Calculated properties

compound, functional, pressure coefficient of the highest-frequency mode [cm-1/GPa], Gruneisen parameter of the highest phonon mode, minimum phonon Gruneisen parameter with a low-frequency cutoff of 50 cm-1, K0 [GPa]
FeSi-type RuGe, r2SCAN meta-GGA, 1.9, 1.21, 0.7, 186